Simulation summary

## cubic LiIr2Si (Fm-3m)
r2SCAN, harmonic, at constant volume results
constant-volume heat capacity at 298 K (r2SCAN, harmonic approximation): 83.2 J/(mol K)

## monoclinic Zr5As2Te4 (C2/m)
r2SCAN+rVV10, harmonic, at constant volume results
constant-volume heat capacity at 298 K (r2SCAN, harmonic approximation): 262 J/(mol K)

## tetragonal LiY3Te4 (I4/mmm)
r2SCAN+rVV10, harmonic, at constant volume results
constant-volume heat capacity at 298 K (r2SCAN, harmonic approximation): 193.6 J/(mol K)

## tetragonal NiGa5 (I4/mcm), element: Ga
r2SCAN, harmonic, at constant volume results
constant-volume heat capacity at 298 K (r2SCAN, harmonic approximation): 143.4 J/(mol K)